DFT results

Within r2SCAN, U5ON4 [#2] is found to have a unit cell volume (10 atoms) of 147.1 Å³. Within HSE06, Mg2NH [#166] is found to have a unit cell volume (hexagonal axes, Z = 3) of 132.3 Å³. Within PBEsol, IrIn6 [P4/mmm] is found to have a unit cell volume of 164.9 Å³, a number of atoms in the cell of 7 and a volume per atom of 23.56 Å³. Within r2SCAN, Sr6RhGa [#38] is found to have a unit cell volume of 685.8 Å³ and a number of formula units Z of 2. Zr3SiC [Pm-3m] was studied in MACE-MPA-0 (machine-learned potential), where its unit cell volume (5 atoms) equals 89.21 Å³. Th2Sn3Bi3 [#166] was studied in PBEsol, where its unit cell volume (hexagonal axes) equals 661.2 Å³ and its number of atoms in the cell equals 24. Within r2SCAN, SnSiP2 [#122] is found to have a unit cell volume of 347.2 Å³ and a number of formula units Z of 4. Fe2VAl [Fm-3m] was studied in LDA, where its unit cell volume equals 174.2 Å³, its number of atoms in the cell equals 16 and its volume per atom equals 10.89 Å³. CoAuSn4 [#123] was studied in PBEsol, where its unit cell volume (6 atoms) equals 130.9 Å³. Zn4SiGe3O12 [#8] was studied in HSE06, where its unit cell volume equals 555.3 Å³, its number of formula units Z equals 2 and its volume per atom equals 13.88 Å³. AgHgAsS3 [Cc] was studied in PBEsol, where its unit cell volume equals 515.8 Å³ and its number of atoms in the cell equals 24. Within PBEsol, Fe9PtNi2 [#123] is found to have a unit cell volume of 138.7 Å³, a number of atoms in the cell of 12 and a volume per atom of 11.56 Å³.